First-principles data

According to DFT (r2SCAN), Ti11Co2NiC11 (space group P4/mmm) (remark: the magnetic order is undecided) has a total spin moment of 4.28 μB/formula unit.
According to DFT-LDA, Mn2CoAl3 (space group P4/mmm) (remark: other calculations of this phase find no net moment) has a total spin moment of 4.65 μB/formula unit.
According to DFT (r2SCAN), cubic caesium hexafluoroaluminate has a total spin moment of 0.00 μB/formula unit.
At the r2SCAN+rVV10 level, SeOCl2 (space group #2) shows a total spin moment of 0.00 μB/formula unit.